crystal  symmetry  method  unit cell volume (Z = 1) [Å³]
hexagonal Ge1 Hf3 Si2 V3  P-62m, #189  PBEsol  142.2